## Sn3SiC4 in P-43m, No. 215
optB86b-vdW results
cell volume V: 117.3 Å³
number of atoms in the cell: 8

## Ca3Zr2O7 in I4/mmm, No. 139
r2SCAN meta-GGA results
cell volume V (24 atoms): 339.4 Å³
volume per atom: 14.14 Å³

## TiMoN in C2/c, No. 15
PET-OMAD-S (machine-learned potential) results
cell volume V (12 atoms): 141.0 Å³

## NiIr2Se4 in C2/m, No. 12
SevenNet-l3i5 (machine-learned potential) results
cell volume V (14 atoms): 264.3 Å³

## BaAuNiF6 in C2, No. 5
MACE-MPA-0 (machine-learned potential) results
cell volume V: 323.1 Å³
number of atoms in the cell: 18

## Ca3ZrRh4 in P4/mmm
r2SCAN meta-GGA results
cell volume V: 152.9 Å³
number of formula units Z: 1
volume per atom: 19.11 Å³

## Y3HfO in Pm-3m, No. 221
LAK results
cell volume V (5 atoms): 118.1 Å³

## Pt8Si in I4/mmm
SOGGA results
cell volume V: 261.5 Å³
number of formula units Z: 2
volume per atom: 14.53 Å³

## TaB2 in Cmmm, No. 65
GGA-PBE results
cell volume V (Z = 2): 55.41 Å³

## SiGe in R3m
GFN1-xTB (tight binding) results
cell volume V (hexagonal axes): 694.0 Å³
number of atoms in the cell: 30

## NbNiAl in Imma
r2SCAN meta-GGA results
cell volume V (12 atoms): 167.9 Å³

## BaCuZn2 in R3m, No. 160
GGA-PBEsol results
cell volume V (hexagonal axes): 272.7 Å³
number of formula units Z: 3
volume per atom: 22.73 Å³

## VTiTaC3 in I4mm, No. 107
PET-OMAD-S (machine-learned potential) results
cell volume V: 119.1 Å³
number of formula units Z: 2

## ZnTl2SnP4 in I-42m
r2SCAN meta-GGA results
cell volume V: 399.4 Å³
number of atoms in the cell: 16
volume per atom: 24.96 Å³

## cubic PbTiO3 in Pm-3m, No. 221
WC results
cell volume V: 60.40 Å³
number of atoms in the cell: 5

## Pb3Sn2S3Se2 in I4mm, No. 107
r2SCAN meta-GGA results
cell volume V: 546.8 Å³
number of formula units Z: 2